Computed values

| compound | space group | system | theory | remark | result |
|---|---|---|---|---|---|
| Na5Pr4Ge4O16F | I-4 | - | r²SCAN | - | largest Pockels coefficient 0.75 pm/V; largest n3r 4.24 pm/V; largest n3r over the permittivity along the field 0.26 pm/V |
| SSe$_{3}$ | P1 | - | rVV10 | - | highest zone-centre vibration of the computed cell 378.9 cm⁻¹; energy of mixing from S and Se in the C2221 structure 15.45 meV/atom |
| YPS4 | C2/m | - | r²SCAN | - | r2SCAN gap without the coupling 1.96 eV |
| Pm-3m CoAl(110) on P4/nmm SmSF(001) | - | - | r2SCAN+rVV10 | this method failed a lab check: work of separation | work of separation 1.34 J/m² |
| La-Co-Sn compound La$_{5}$CoSn | P4/mmm | (001)-plane biaxial strain: -3.6% | revTPSS | doubtful | density of states within about 0.2 eV of the Fermi level 1.154 states/eV per atom |
| radium strontium zirconium oxide (RaSr$_{3}$Zr$_{4}$O$_{12}$) | Amm2 | - | r²SCAN | - | energy above hull 18 meV/atom; cohesive energy 6.74 eV/atom; density 6.08 g/cm³; formation energy with spin-orbit coupling -3.556 eV/atom |
| calcium iridium palladium antimonide (Ca$_{2}$IrPd$_{3}$Sb$_{4}$) | P$\bar{4}$m2 | - | r²SCAN | - | reflectance (450 nm) 35 %; reflectance (550 nm) 41 %; reflectance (633 nm) 60 %; reflectance (650 nm) 62 % |
| film of TiCr$_{2}$ on SiGe(001) | - | - | r2SCAN with HSE06 band edges | this method failed its lab check | electron barrier 0.63 eV; hole barrier 0.40 eV |
| SrAgAu | Pnma | - | r²SCAN | - | absorption of a small sphere in water (400 to 700 nm) 30 μm²/μm³; absorption of a small sphere in water (700 to 1350 nm) 8.4 μm²/μm³ |
| Ge$_{3}$SeTe$_{4}$Y$_{8}$ | R$\bar{3}$m | - | r2SCAN+rVV10 | - | states at the Fermi level 0.26 per eV per atom |
| ordered Sn$_{0.5}$Ge$_{0.4}$Si$_{0.1}$ | Imm2 | shear strain of +2.25% between the [001] and [100] directions | GGA-PBEsol | - | lowest optical phonon at the zone centre (negative if imaginary) 33.97 cm⁻¹ |
| O$_{10}$Si$_{3}$SrY$_{2}$ | P$\bar{1}$ | Li-for-Sr substitution | HSE | further charges may be stable | transition level above valence band (0/-1) 1.04 eV; transition level below conduction band (0/-1) 5.78 eV |